Computed values

rhombohedral MgSnO<sub>2</sub> in R3m; r²SCAN; ΔH<sub>f</sub> -1.82 eV/atom
tetragonal ScIr<sub>2</sub>Si<sub>2</sub> in I4/mmm; r²SCAN; ΔH<sub>f</sub> -1.06 eV/atom
Rb2Co3O2(SO4)2 in C2/m; r²SCAN; ΔH<sub>f</sub> -1.48 eV/atom
tetragonal RbScF<sub>4</sub> in P4/mmm; r²SCAN; ΔH<sub>f</sub> -3.84 eV/atom
monoclinic CsTi<sub>2</sub>(PO<sub>3</sub>F)<sub>2</sub>(PO<sub>4</sub>)F<sub>2</sub> in P2/c; r²SCAN; ΔH<sub>f</sub> -2.92 eV/atom
La2NiO4 in Immm; r2SCAN+U; ΔH<sub>f</sub> -2.96 eV/atom
KBe2PS in I4mm; r²SCAN; ΔH<sub>f</sub> -0.88 eV/atom
TmTaO4 in P2/c; HSE; ΔH<sub>f</sub> -3.42 eV/atom
orthorhombic HfZrNb<sub>2</sub>N<sub>4</sub> in Cmmm; r²SCAN; ΔH<sub>f</sub> -1.51 eV/atom
monoclinic (H<sub>3</sub>O)H<sub>2</sub>OF in C2/m; r2SCAN+rVV10; ΔH<sub>f</sub> -1.21 eV/atom
cubic zinc telluride; r2SCANh; ΔH<sub>f</sub> -0.62 eV/atom; vs measured: formation enthalpy = -28.1 kcal/mol (298 K)
orthorhombic LiZrNbN<sub>3</sub> in Imm2; GGA-PBEsol; ΔH<sub>f</sub> -1.40 eV/atom